Laboratory data

RbIO4 (scheelite type, I41/a, Z = 4) was studied experimentally, and its unit cell volume equals 446 Å³.